Simulation summary

Crystal, Symmetry, Case, Method, Remark, Result
AlGa2Mn3, "Cmmm, orthorhombic", -, r²SCAN, -, lowest optical phonon at the zone centre (negative if imaginary) 159.4 cm⁻¹
Cu14GeMn, "P4/mmm, tetragonal", -, SevenNet-l3i5 (machine-learned potential), -, elastic constant C44 48.91 GPa; Poisson's ratio (Hill average) 0.398; longitudinal speed of sound in a polycrystal 4.660 km/s; transverse speed of sound in a polycrystal 1.920 km/s; elastic Debye temperature 280.2 K
CoCuPt2(100) surface, "I4/mmm, tetragonal", 3.8 Å thick layer, r²SCAN, -, surface energy 2.03 J/m²
AuBr2Cl2Rb, "C2/c, monoclinic", -, r2SCAN+rVV10, -, electron effective mass 5.70 electron masses
AlHf4P, "I422, tetragonal", -, r²SCAN, "metallic, and in good metals electrons carry most of the heat", electronic thermal conductivity by Wiedemann Franz at 300 K 23 W/(m K); bulk over shear modulus 1.48; longitudinal sound speed 4.82 km/s; transverse sound speed 2.87 km/s; mean sound speed 3.18 km/s; Debye temperature 357 K; minimum lattice thermal conductivity 0.83 W/(m K)
GePb3Se4, "R-3m, rhombohedral", -, GFN1-xTB (tight binding), -, shear modulus (Hill average) 44.93 GPa; Young's modulus (Hill average) 116.8 GPa; elastic constant C11 159.5 GPa; elastic constant C12 49.34 GPa; elastic constant C13 85.66 GPa; elastic constant C33 113.5 GPa
ordered Ba1.5Sr0.5Si, "Pmc21, orthorhombic", T = 600 K, r²SCAN, -, cubic forces at classical thermal displacements percent of harmonic 27; four phonon percent of heat carrying phonons scattering 16; tunnelling percent of conductivity 33
CrO8RbS2, "P-3, trigonal", T = 600 K, r2SCAN+U, -, cubic forces at classical thermal displacements percent of harmonic 19
C6H4CdN4S2, "P21/m, monoclinic", mobile holes (h⁺), r2SCAN + spin-orbit coupling, -, Seebeck coefficient at 900 K (doping 1e+18 per cm³) 770 μV/K; Seebeck coefficient at 900 K (doping 1e+19 per cm³) 571 μV/K; Seebeck coefficient at 900 K (doping 1e+20 per cm³) 373 μV/K; Seebeck coefficient at 900 K (doping 1e+21 per cm³) 174 μV/K
LaW2Al4, I4/mmm, -, PBEsol, -, elastic constant C33 319.2 GPa; elastic constant C44 65.08 GPa; Poisson's ratio (Hill average) 0.254; longitudinal speed of sound in a polycrystal 5.532 km/s; transverse speed of sound in a polycrystal 3.177 km/s; elastic Debye temperature 403.1 K
C2H6N2O2, "P21/c, monoclinic", -, r2SCAN+rVV10, -, formation energy -0.41 eV per atom
Au2Zr, "I4/mmm, tetragonal", "Pd-for-Au substitution, 1/18 substitution", r²SCAN, -, substitution energy -0.66 eV